Formula	Symmetry	Method	Calculated direct gap E_g^dir [eV]	Calculated E_gap with SO coupling [eV]
Y8AlSi2O16(AsO4)	No. 1	HSE06	5.92	5.90